According to SevenNet-0 (machine-learned potential), CoPt8 (I4/mmm) (remark: without LO-TO splitting) has a highest zone-center phonon of 147 cm-1.